Simulation summary

chromium(III) oxyhydroxide (Cmc21); r2SCAN+U+rVV10; volume of the conventional unit cell (Z = 4) 140.8 Å³; volume per atom 8.800 Å³
AuAlSe2 (I-42d); HSE06 hybrid DFT; volume of the conventional unit cell (Z = 4) 388.5 Å³; volume per atom 24.28 Å³
Zr2NbN3 (P-3m1); DFT (PBEsol); volume of the conventional unit cell (6 atoms) 67.92 Å³
Ba6Ni5O15 (R32); SevenNet-0 (machine-learned potential); volume of the conventional unit cell (hexagonal axes, 78 atoms) 1126 Å³; volume per atom 14.44 Å³
TiW2VO8 (Cm); DFT (PBEsol); volume of the conventional unit cell (24 atoms) 288.0 Å³; volume per atom 12.00 Å³
Zn4STe3 (R3m); r2SCAN meta-GGA; volume of the conventional unit cell (hexagonal axes, 24 atoms) 629.7 Å³; volume per atom 26.24 Å³
In3GaN4 (I-42m); r2SCAN meta-GGA; volume of the conventional unit cell 231.8 Å³; number of formula units Z 2
CaAg2SiS4 (I222); DFT (PBEsol); volume of the conventional unit cell 325.9 Å³; number of atoms in the cell 16
K2AgSn3S8 (R3m); r2SCAN+rVV10; volume of the conventional unit cell (hexagonal axes, 42 atoms) 1136 Å³
ordered Sn0.125Si0.375Ge0.5 (P-43m); HSE06 hybrid DFT; volume of the conventional unit cell 184.3 Å³; number of atoms in the cell 8
ordered Mg0.6Hg0.4Se (Imm2); r2SCAN meta-GGA; volume of the conventional unit cell (20 atoms) 548.2 Å³; volume per atom 27.41 Å³
AsPF10 (P-1); PBE+D3; volume of the conventional unit cell 162.3 Å³; number of atoms in the cell 12
Zr3Si3N8 (P-6); DFT (PBE); volume of the conventional unit cell (Z = 1) 195.2 Å³
CsZrF5 (P4/mmm); r2SCAN meta-GGA; volume of the conventional unit cell (7 atoms) 153.0 Å³
Ga4GeSb2S (I-42m); r2SCAN+rVV10; volume of the conventional unit cell 402.2 Å³; number of atoms in the cell 16; volume per atom 25.14 Å³
Ba3Fe2PbO9 (P-3m1); DFT (PBEsol); volume of the conventional unit cell 196.1 Å³; number of formula units Z 1